| Compound | Symmetry | System | Method | Result |
|---|---|---|---|---|
| Ag₂Cu₂MgSr | P3̄m1, #164 | with the lattice vectors of SrMgCu₂Zn₂ | DFT (r2SCAN) | min. optical phonon freq. at Γ (imag. as negative) 59.69 1/cm |
| CsRb2BiF6 | R3 | - | hybrid DFT (HSE06) | min. optical phonon freq. at Γ (imag. as negative) 58.54 1/cm |
| BaSr5Mg2Ag4 | I4/mmm | - | SevenNet-l3i5 (machine-learned potential) | min. optical phonon freq. at Γ (imag. as negative) 34.93 1/cm |
| BaScNi2Si2 | P4mm | - | DFT (r2SCAN) | min. optical phonon freq. at Γ (imag. as negative) 96.13 1/cm |
| InLuY₂Mg₂ | P3̄m1, #164 | (0001)-plane biaxial strain: +1.5% | DFT (r2SCAN) | min. optical phonon freq. at Γ (imag. as negative) 74.10 1/cm |
| CdGeTeO₆ | P312, #149 | - | DFT (r2SCAN) | min. optical phonon freq. at Γ (imag. as negative) 130.2 1/cm |
| Ca2SnSe2S | Imm2 | +1.5% biaxial strain in the (001) plane | DFT (r2SCAN) | min. optical phonon freq. at Γ (imag. as negative) -45.48 1/cm; average ε_∞ 8.680; orientationally averaged refractive index in the long-wavelength limit 2.946 |
| CoTa₄Si | I422, #97 | - | DFT (r2SCAN) | min. optical phonon freq. at Γ (imag. as negative) 92.19 1/cm |
| Ga₇As₆Bi | I4̄m2, #119 | - | PET-MAD-S 1.6+D3(BJ) (machine-learned potential) | min. optical phonon freq. at Γ (imag. as negative) 40.18 1/cm; average lattice thermal conductivity at room temperature 13.68 W m-1 K-1; phonon thermal conductivity κ_ph in the plane normal to c at room temperature 17.13 W m-1 K-1; κ_l,avg (300 K, no isotope scattering) 13.88 W m-1 K-1 |
| zinc blende ZnO | - | -1.6% uniaxial strain parallel to [110] | Tersoff (force field) | min. optical phonon freq. at Γ (imag. as negative) 648.0 1/cm |
| PdPt5Ag2 | Immm | +0.8% uniaxial strain along [001] | DFT (r2SCAN) | min. optical phonon freq. at Γ (imag. as negative) 73.28 1/cm |
| Zr₃SnSTe₇ | P3m1, #156 | - | rVV10 | min. optical phonon freq. at Γ (imag. as negative) 13.02 1/cm |
| NiHfSi | I4/mmm, #139 | - | DFT (PBEsol) | min. optical phonon freq. at Γ (imag. as negative) 114.2 1/cm; basal-plane ρ_e-ph at room temperature 28.08 micro-ohm cm; phonon-limited resistivity along the c axis at room temperature 11.62 micro-ohm cm; conduction-electron mean free path at room temperature 7.125 nm |
| TaW4 | I4/mmm | - | EAM (force field) | min. optical phonon freq. at Γ (imag. as negative) 103.5 1/cm |
| PdNb₂ | P4/nmm, #129 | at a pressure of 2 GPa | DFT (r2SCAN) | min. optical phonon freq. at Γ (imag. as negative) 71.46 1/cm |
| ordered In₁.₅Ga₀.₅O₃ | Cmc2₁, #36 | at a pressure of 12 GPa | DFT (r2SCAN) | min. optical phonon freq. at Γ (imag. as negative) 79.31 1/cm; average ε_∞ 4.297; orientationally averaged refractive index in the long-wavelength limit 2.073 |
| Al₃Ga₂Se₈ | C2/m, #12 | - | DFT (r2SCAN) | min. optical phonon freq. at Γ (imag. as negative) 69.64 1/cm |
| In₂GaRbCl₆ | R3, #146 | - | hybrid DFT (HSE06) | min. optical phonon freq. at Γ (imag. as negative) 20.30 1/cm |
| PtRuW₂ | P4/mmm, #123 | - | DFT (r2SCAN) | min. optical phonon freq. at Γ (imag. as negative) 113.4 1/cm; basal-plane ρ_e-ph at room temperature 11.67 micro-ohm cm; phonon-limited resistivity along the c axis at room temperature 12.38 micro-ohm cm; λ_e-ph 0.437; conduction-electron mean free path at room temperature 9.225 nm |
| AlY₂Si₂ | Immm, #71 | (001)-plane biaxial strain: -0.5% | DFT (r2SCAN) | min. optical phonon freq. at Γ (imag. as negative) 146.4 1/cm |
| Zr3InC | Pm-3m | - | DFT (PBEsol) | min. optical phonon freq. at Γ (imag. as negative) 132.0 1/cm |
| Bi₂Sb₂SSeTe₄ | Cm, #8 | +1% uniaxial strain parallel to [001] | rVV10 | min. optical phonon freq. at Γ (imag. as negative) 33.83 1/cm |
| ordered SrAs₀.₂₅P₂.₇₅ | P1, #1 | with the lattice vectors of Ba₄AsP₁₁ | DFT (PBEsol) | min. optical phonon freq. at Γ (imag. as negative) 47.51 1/cm |
| Y₂S₂Te | Immm, #71 | - | DFT (PBEsol) | min. optical phonon freq. at Γ (imag. as negative) 34.10 1/cm |
| AlGaIn₂As₃P | Cm, #8 | (001)-plane biaxial strain: +1% | MACE-MPA-0+D3(BJ) (machine-learned potential) | min. optical phonon freq. at Γ (imag. as negative) 53.04 1/cm |
| Ga₂InBSb₃P | Cm, #8 | - | hybrid DFT (HSE06) | min. optical phonon freq. at Γ (imag. as negative) 34.54 1/cm |
| CH₇F₅N₆O₂S | P1̄, #2 | at a pressure of 3 GPa | r²SCAN+D3(BJ) | min. optical phonon freq. at Γ (imag. as negative) 53.30 1/cm |
| Bi₂Ag₂CsRb₃ | Pm, #6 | - | PET-OMat-S (machine-learned potential) | min. optical phonon freq. at Γ (imag. as negative) 28.59 1/cm |
| ordered Mg₀.₆Hg₀.₄Te | R3m, #160 | at a pressure of 1 GPa | DFT (PBEsol) | min. optical phonon freq. at Γ (imag. as negative) 15.02 1/cm |
| NaAuF₄ (sodium tetrafluoroaurate) | I4/mcm, #140 | - | SevenNet-l3i5 (machine-learned potential) | min. optical phonon freq. at Γ (imag. as negative) 43.34 1/cm |
| 1T-tantalum(IV) sulfide | P3̄m1, #164 | +3.6% uniaxial strain parallel to [112̄0] | optB88-vdW | min. optical phonon freq. at Γ (imag. as negative) 194.2 1/cm |
| GaNbO₄ (gallium niobate) | C2/m, #12 | (010)-plane biaxial strain: +1.5% | PET-MAD-S 1.6 (machine-learned potential) | min. optical phonon freq. at Γ (imag. as negative) 112.7 1/cm |